Simulation summary

Formula & Symmetry & Functional & Result \\
\hline
monoclinic RbLi(NO3)2 & C2 & r²SCAN & conventional cell volume (20 atoms) 290.6 Å³; volume per atom 14.53 Å³ \\
YMnNiGe$_{2}$ & I$\bar{4}$m2, tetragonal & SevenNet-0 (machine-learned potential) & conventional cell volume (Z = 2) 165.8 Å³ \\
YMg6Ag6 & Immm & r²SCAN & conventional cell volume 516.6 Å³; number of formula units Z 2 \\
CdZnO$_{2}$ & Cm, monoclinic & GGA-PBEsol & conventional cell volume 328.3 Å³; number of atoms in the cell 24; volume per atom 13.68 Å³ \\
MgPbSn2Te4 & P2/m & DFT-LDA & conventional cell volume (Z = 1) 236.2 Å³ \\
YAuAl$_{2}$ & Cmcm, orthorhombic & r²SCAN+SOC & conventional cell volume (Z = 4) 307.8 Å³ \\
RbNaIrF$_{6}$ & P312, trigonal & vdW-DF2 & conventional cell volume 171.8 Å³; number of formula units Z 1 \\
SrCu$_{2}$O$_{2}$ & I4$_{1}$/amd, tetragonal & GGA-PBE & conventional cell volume (Z = 4) 303.9 Å³; volume per atom 15.20 Å³ \\
K$_{2}$NiBr$_{4}$ & I4/mmm, tetragonal & r²SCAN & conventional cell volume (Z = 2) 428.2 Å³ \\
RuLiO$_{3}$ & Pmmm, orthorhombic & r²SCAN & conventional cell volume 56.56 Å³; number of formula units Z 1; volume per atom 11.31 Å³ \\
Ga$_{4}$Te & I4/m, tetragonal & r²SCAN+rVV10 & conventional cell volume 210.0 Å³; number of atoms in the cell 10; volume per atom 21.00 Å³ \\
Ag$_{26}$HgF$_{27}$ & Fm$\bar{3}$m, cubic & r²SCAN & conventional cell volume (Z = 4) 3227 Å³ \\
GaHfAs$_{2}$F & P$\bar{6}$m2, hexagonal & GGA-PBEsol & conventional cell volume (5 atoms) 101.1 Å³; volume per atom 20.21 Å³ \\
NaTiS$_{2}$ & R$\bar{3}$m, rhombohedral & SevenNet-l3i5 (machine-learned potential) & conventional cell volume (hexagonal axes) 221.9 Å³; number of formula units Z 3 \\
TaBeB & I$\bar{4}$m2, tetragonal & r²SCAN & conventional cell volume (Z = 12) 355.7 Å³ \\
PbGeP$_{2}$ & I$\bar{4}$2d, tetragonal & WC & conventional cell volume 368.3 Å³; number of atoms in the cell 16 \\